Simulation summary

Task: estimate the r2SCAN meta-GGA result for tetragonal Sc2FeIn8 (P4/mmm).
Answer: energy above the hull (EAH) 33 meV per atom, E_coh per atom 3.16 eV/atom, Fermi-level density of states 0.41 per eV per atom, bare electronic specific heat coefficient γ 10.6 mJ/(mol K²) and ρ_calc 7.29 g cm⁻³

Task: estimate the a learned potential, harmonic, on a structure that the potential relaxed and DFT didn't result for tetragonal Pb3SbF9 (P4/nmm).
Answer: ω_upper/ω_lower of the lowest phonon gap (MLIP, 1 if none) 1.22, ZPE (MLIP) 34.5 meV per atom and vibrational entropy at 298 K from a machine-learning potential 455 J/(mol K)

Task: estimate the r²SCAN+rVV10 result for monoclinic Ag2Al2Te3S (C2).
Answer: phonon entropy at 50 K 62.4 J/(mol K), phonon entropy at 100 K 136.0 J/(mol K), phonon entropy at 200 K 242.4 J/(mol K), phonon entropy at 298 K 313.6 J/(mol K), phonon entropy at 600 K 447.2 J/(mol K) and phonon entropy at 1000 K 548.0 J/(mol K)

Q: What does r2SCAN meta-GGA give for cubic Fe3Ge (Pm-3n)?
A: The energy above the hull (EAH) is 6 meV per atom, the E_coh per atom is 4.54 eV/atom, the Fermi-level density of states is 0.33 per eV per atom, the bare electronic specific heat coefficient γ is 3.08 mJ/(mol K²) and the ρ_calc is 8.04 g cm⁻³.

Q: What does PBEsol+DMFT give for orthorhombic MgZrNi2 (Amm2)?
A: The electronic specific heat coefficient C_el/T is 7.160 mJ/(mol K²).

Q: What does r2SCAN meta-GGA give for hexagonal Mg3NiIn3Ge2 (P-62m)?
A: The energy above the hull (EAH) is 107 meV per atom, the E_coh per atom is 2.88 eV/atom, the Fermi-level density of states is 0.18 per eV per atom, the bare electronic specific heat coefficient γ is 3.78 mJ/(mol K²) and the ρ_calc is 5.81 g cm⁻³.

Q: What does r²SCAN, quasi-harmonic to first order, at constant pressure, with the electrons' part, if any give for rhombohedral Zr2Al4C5 (R-3m)?
A: The heat capacity at constant pressure at 300 K (r2SCAN) is 196 J/(mol K).

Task: estimate the r2SCAN meta-GGA result for filled skutterudite LaFe4P12.
Answer: C_V,m at 50 K 27 J/(mol K), C_V,m at 100 K 126 J/(mol K), C_V,m at 200 K 289 J/(mol K), C_V,m at 298 K 354 J/(mol K), C_V,m at 600 K 405 J/(mol K) and C_V,m at 1000 K 416 J/(mol K)

Task: estimate the r²SCAN, harmonic, at constant volume result for orthorhombic Y4ZnS2 (Cmcm).
Answer: C_V(298 K) from r2SCAN harmonic phonons 163.8 J/(mol K)

Q: What does r2SCAN meta-GGA give for orthorhombic molybdenum iron boride (Mo2FeB2) (Immm)?
A: The energy above the hull (EAH) is 41 meV per atom, the E_coh per atom is 6.07 eV/atom, the Fermi-level density of states is 0.39 per eV per atom, the bare electronic specific heat coefficient γ is 4.65 mJ/(mol K²) and the ρ_calc is 8.64 g cm⁻³.
When Mo2FeB2 (P4/mbm) is measured, the density is 8.441 g/cm³.

Q: What does PBEsol+DMFT give for tetragonal Ti2FeIr2CuGa2 (P-4m2) (-1.5% biaxial (001) strain at constant perpendicular cell length)?
A: The electronic specific heat coefficient C_el/T is 18.704 mJ/(mol K²).

Task: estimate the r2SCAN meta-GGA result for Ta6W2Mo (C2/m).
Answer: energy above the hull (EAH) 41 meV per atom, E_coh per atom 7.77 eV/atom, Fermi-level density of states 0.84 per eV per atom, bare electronic specific heat coefficient γ 17.91 mJ/(mol K²), ρ_calc 16.62 g cm⁻³ and energy of formation including the spin-orbit interaction -0.064 eV/atom